When ordered CuGaSe0.5S0.5Te (space group C2) is calculated with SCAN (remark: doubtful: it includes the strain energy of another functional's geometry), the formation energy is -0.41 eV per atom. We ran PBEsol+D3(BJ) on chalcopyrite CdSiAs2 (space group I-42d) (remark: doubtful: it includes the strain energy of another functional's geometry) and found that its formation energy is -0.04 eV per atom. Measurements on it find a formation enthalpy of -74.5 kJ/mol.